* NbTaCSi (R3m): PBEsol cell volume (hexagonal axes, 12 atoms) 166.4 Å³, volume per atom 13.87 Å³
* OsNiBa₂O₆ (Fm3̄m): r²SCAN cell volume (Z = 4) 518.8 Å³
* HgCdSe₂ (P3m1): PBE+D3 cell volume 117.3 Å³, number of formula units Z 1, volume per atom 29.32 Å³
* BAl₃N₂As₂ (Cmm2): PBEsol cell volume (Z = 2) 219.8 Å³, volume per atom 13.74 Å³
* MgCdF₄ (Cmmm): PBE+U cell volume 163.9 Å³, number of formula units Z 2
* yttrium dititanate (Y₂Ti₂O₇) (P2₁): r²SCAN cell volume (44 atoms) 514.4 Å³
* Mg2ZnCdIn2 (P-4m2): r²SCAN cell volume 139.6 Å³, number of formula units Z 1, volume per atom 23.26 Å³
* HgGe₃Te₄ (Pm3̄m): r²SCAN+rVV10 cell volume (Z = 1) 212.2 Å³
* iron disilicide (FeSi₂) (P4/mmm): r²SCAN cell volume 36.75 Å³, number of formula units Z 1
* AlGa₂N₃ (R3): SevenNet-l3i5 (machine-learned potential) cell volume (hexagonal axes, 36 atoms) 408.8 Å³
* IrGe (P6₃/mmc): PET-OMat-S (machine-learned potential) cell volume (Z = 2) 66.55 Å³
* half-Heusler ScPdSb (F-43m): PBEsol cell volume (12 atoms) 248.8 Å³
* Bi₂La₂O₇ (Fd3̄m): r²SCAN cell volume (Z = 8) 1395 Å³
* CoFe₅Sc₂B₂ (P4/mbm): PBE cell volume (Z = 2) 229.0 Å³
* Ca₃Sr₃GeO₈ (C2/m): r²SCAN cell volume 460.6 Å³, number of formula units Z 2
* Al₄PdCu₃Zr₄ (P2/m): HSE06 cell volume 199.1 Å³, number of formula units Z 1